Calculated properties

## VNb2B6 [P6/mmm]
r2SCAN meta-GGA results
permittivity at 633 nm (ε1): -13
permittivity at 633 nm (ε2): 16

## TaZnO3F [P-1], point defect S_F
r2SCAN with HSE06 band edges results
remark: further charges may be stable
zero phonon line (electron capture at charge 0): 3.26 eV
relaxation energy (electron capture at charge 0): 1.12 eV
mean phonon energy (electron capture at charge 0): 45 meV
lower bound on the Huang Rhys factor (electron capture at charge 0): 25.1
classical barrier to nonradiative capture (electron capture at charge 0): 1.02 eV
emission peak if radiative (electron capture at charge 0): 2.14 eV

## Ga5CoLu [P4/mmm]
r2SCAN meta-GGA results
rms displacement along one axis at 0 K (Lu): 0.030 Å
rms displacement along one axis at 0 K (Co): 0.040 Å
rms displacement along one axis at 0 K (Ga): 0.043 Å

## GaCrF6 [P3]
PBEsol+DMFT results
computed band gap: 4.15 eV

## Hg2SIBr [C2/m]
HSE06 hybrid DFT results
computed band gap: 2.03 eV

## CsAuF6 [R-3], -3% biaxial strain in the (10-10) plane, other dimensions held
HSE06+BSE results
binding energy of the lowest direct exciton: 4.224 eV

## IrSrO4 [C2/c]
r2SCAN, with HSE06's ε∞ results
static permittivity: 12.7

## P63/mmc Pt2Si3(0001) on P-3m1 HfSe2(0001)
r2SCAN+rVV10 results
shortest distance across: 2.44 Å
interface dipole: -1.15 eV

## Ga2Cu2S5 [P6_3/mmc]
mBEEF results
density of states within about 0.4 eV of the Fermi level: 0.460 states/eV per atom

## Ni3Pt0.75Al0.25 [Pm-3m], chemically disordered alloy
r2SCAN meta-GGA results
volume: 11.7 Å³/atom

## Mn2Ba3O8 [R-3m], (01-12) face, outermost layer O, subsurface Ba
r2SCAN+U results
filled surface states above valence top: 0.40 eV
empty surface states below conduction bottom: 0.15 eV
tensile surface stress averaged over directions: 1.0 N/m

## SbNH3F6 [C2/c]
r2SCAN+rVV10 results
nearest neighbours (N–H): 1.03 Å
nearest neighbours (H–F): 1.71 Å
nearest neighbours (Sb–F): 1.88 Å

## Ti3Fe8In [R3m]
r2SCAN meta-GGA results
energy of formation: -0.16 eV/atom

## Al2GaPdSc4 [R-3m]
r2SCAN meta-GGA results
electrons per atom (filled shells, Sc 3d): 1.9
band centre from the Fermi level (filled shells, Sc 3d): -2.01 eV
electrons per atom (filled shells, Pd 4d): 9.2
band centre from the Fermi level (filled shells, Pd 4d): -3.54 eV
electrons per atom (filled shells, Ga 4s): 1.2
band centre from the Fermi level (filled shells, Ga 4s): -6.82 eV

## AlFeAg2O4 [P-3m1]
HSE06 hybrid DFT results
electronic permittivity: 5.54
refractive index: 2.35
birefringence: 0.119
reflectance below the gap: 0.163
electronic polarisability: 13.5 Å³ per formula unit

## Na4CeDy3S8 [R-3m]
r2SCAN shifted to the HSE06 gap results
refractive index at long wavelengths: 2.06
electronic permittivity: 4.24
refractive index at 589 nm: 2.12
birefringence at long wavelengths: 0.099
birefringence at 589 nm: 0.114
Abbe number: 25

## Ni3N(0001)/SrMg2Sb2(0001) contact
r2SCAN+rVV10 with HSE06 band edges results
remark: this method failed a lab check: a barrier's change between two metals on one substrate
electron barrier: 0.36 eV
hole barrier: 0.94 eV

## Li4Pt2CdZn [P-4m2]
r2SCAN meta-GGA results
permittivity at 633 nm (ε1): -14
permittivity at 633 nm (ε2): 12

## Rb6Si2O7 [P2_1/c], positive charge carriers (holes)
r2SCAN+SOC results
remark: The holes are so heavy that they may hop rather than move in bands, which the calculation assumes
highest power factor over relaxation time (300 K): 5.4 ×10¹⁰ W/(m K² s)

## K2SnO3 [Pnma]
r2SCAN+rVV10 results
shear modulus: 25 GPa
Young's modulus: 66 GPa

## hexagonal La2O3 [P-3m1], -1% uniaxial strain along [11-20]
DFT (PBEsol) results
mean transverse strain: 0.444 %

## Ga3Ir2Li3 [R3m]
r2SCAN meta-GGA results
electrons per atom (filled shells, Ir 5d): 8.3
band centre from the Fermi level (filled shells, Ir 5d): -2.66 eV
electrons per atom (filled shells, Ga 4s): 1.2
band centre from the Fermi level (filled shells, Ga 4s): -7.08 eV
electrons per atom (filled shells, Ga 4p): 2.3
band centre from the Fermi level (filled shells, Ga 4p): -3.61 eV

## Cu3LaSi [Cmcm]
r2SCAN meta-GGA results
states at the Fermi level per eV per atom of its element (La 5d): 0.76
states at the Fermi level per eV per atom of its element (La 4f): 0.074
states at the Fermi level per eV per atom of its element (Cu 3d): 0.12
states at the Fermi level per eV per atom of its element (Si 3p): 0.53

## Ho2Ni2Pb [Cmmm]
r2SCAN meta-GGA results
resistivity rise at 300 K: 0.35 % per K
resistivity at 77 K: 4.8 μΩ cm
resistivity of 8nm wire along best of three axes at 300 K: 23 μΩ cm
current weighted mean free path at 300 K: 5.8 nm
Drude lifetime at 300 K: 9.3 fs
electronic thermal conductivity by Wiedemann Franz at 300 K: 31 W/(m K)